Simulation summary

| crystal | symmetry | theory | result |
|---|---|---|---|
| orthorhombic Ga₂ZnAg₄ | Immm | r²SCAN | E above hull 53 meV atom⁻¹; E_coh per atom 2.64 eV per atom; total DOS at the Fermi energy 0.25 per eV per atom; band-structure Sommerfeld coefficient γ_band 4.13 mJ/(mol K²); density ρ 8.94 g/cm^3 |
| monoclinic Zn₁₁CuHf | C2/m | r²SCAN | E above hull 3 meV atom⁻¹; E_coh per atom 2.17 eV per atom; total DOS at the Fermi energy 0.19 per eV per atom; band-structure Sommerfeld coefficient γ_band 5.9 mJ/(mol K²); density ρ 8.63 g/cm^3; SOC-corrected formation energy -0.133 eV per atom |
| cubic Fe₄VY | F4̄3m | r²SCAN | E above hull 115 meV atom⁻¹; E_coh per atom 4.54 eV per atom; total DOS at the Fermi energy 0.71 per eV per atom; band-structure Sommerfeld coefficient γ_band 10.08 mJ/(mol K²); density ρ 6.78 g/cm^3 |
| orthorhombic In₂Ni | Fddd | r²SCAN | E above hull 35 meV atom⁻¹; E_coh per atom 3.31 eV per atom; total DOS at the Fermi energy 0.36 per eV per atom; band-structure Sommerfeld coefficient γ_band 2.55 mJ/(mol K²); density ρ 8.74 g/cm^3 |
| Y3Au4Si4 | Immm | r²SCAN | E above hull 0.0 meV atom⁻¹; E_coh per atom 4.86 eV per atom; total DOS at the Fermi energy 0.31 per eV per atom; band-structure Sommerfeld coefficient γ_band 8.0 mJ/(mol K²); density ρ 8.96 g/cm^3; SOC-corrected formation energy -0.825 eV per atom |
| hexagonal AuZr₆Te₂ | P6̄2m | r²SCAN | E above hull 0.0 meV atom⁻¹; E_coh per atom 5.33 eV per atom; total DOS at the Fermi energy 0.49 per eV per atom; band-structure Sommerfeld coefficient γ_band 10.35 mJ/(mol K²); density ρ 8.29 g/cm^3; SOC-corrected formation energy -0.668 eV per atom |
| orthorhombic Ag₂Ca₃Ge₂ | Pbcm | r²SCAN | E above hull 26 meV atom⁻¹; E_coh per atom 3.35 eV per atom; total DOS at the Fermi energy 0.15 per eV per atom; band-structure Sommerfeld coefficient γ_band 2.52 mJ/(mol K²); density ρ 4.86 g/cm^3 |
| tetragonal AlPt₁₂Mn₃ | P4/mmm | r²SCAN | E above hull 5 meV atom⁻¹; E_coh per atom 5.65 eV per atom; total DOS at the Fermi energy 0.73 per eV per atom; band-structure Sommerfeld coefficient γ_band 27.7 mJ/(mol K²); density ρ 17.66 g/cm^3; SOC-corrected formation energy -0.541 eV per atom |
| orthorhombic GaBa₂Ge | Amm2 | r²SCAN | E above hull 33 meV atom⁻¹; E_coh per atom 3.31 eV per atom; total DOS at the Fermi energy 0.40 per eV per atom; band-structure Sommerfeld coefficient γ_band 3.76 mJ/(mol K²); density ρ 5.05 g/cm^3 |
| rhombohedral AuRh₂CoLa₆ | R3 | r²SCAN | E above hull 102 meV atom⁻¹; E_coh per atom 4.73 eV per atom; total DOS at the Fermi energy 0.86 per eV per atom; band-structure Sommerfeld coefficient γ_band 20.4 mJ/(mol K²); density ρ 7.24 g/cm^3; SOC-corrected formation energy -0.470 eV per atom |
| YRh6Ge3Si | P-6m2 | r²SCAN | E above hull 0.0 meV atom⁻¹; E_coh per atom 5.70 eV per atom; total DOS at the Fermi energy 0.35 per eV per atom; band-structure Sommerfeld coefficient γ_band 9.1 mJ/(mol K²); density ρ 9.53 g/cm^3 |
| tetragonal Ga₂CuTe₄ | I4̄2m | r2SCAN+rVV10 | E above hull 39 meV atom⁻¹; E_coh per atom 3.17 eV per atom; total DOS at the Fermi energy 0.48 per eV per atom; band-structure Sommerfeld coefficient γ_band 7.98 mJ/(mol K²); density ρ 5.89 g/cm^3; SOC-corrected formation energy -0.284 eV per atom |
| BaBSe3 | C2/m | r2SCAN+rVV10 | E above hull 108 meV atom⁻¹; E_coh per atom 4.33 eV per atom; total DOS at the Fermi energy 0.10 per eV per atom; band-structure Sommerfeld coefficient γ_band 1.15 mJ/(mol K²); density ρ 4.46 g/cm^3 |
| monoclinic Pt₃YSi₂ | C2/m | r²SCAN | E above hull 5 meV atom⁻¹; E_coh per atom 6.19 eV per atom; total DOS at the Fermi energy 0.46 per eV per atom; band-structure Sommerfeld coefficient γ_band 6.54 mJ/(mol K²); density ρ 12.08 g/cm^3; SOC-corrected formation energy -1.086 eV per atom |
| orthorhombic Al₂Cr | Cmcm | r²SCAN | E above hull 84 meV atom⁻¹; E_coh per atom 3.68 eV per atom; total DOS at the Fermi energy 0.29 per eV per atom; band-structure Sommerfeld coefficient γ_band 2.04 mJ/(mol K²); density ρ 4.15 g/cm^3 |
| BaY2S3 | P-3m1 | r²SCAN | E above hull 19 meV atom⁻¹; E_coh per atom 5.49 eV per atom; total DOS at the Fermi energy 0.35 per eV per atom; band-structure Sommerfeld coefficient γ_band 4.98 mJ/(mol K²); density ρ 4.70 g/cm^3 |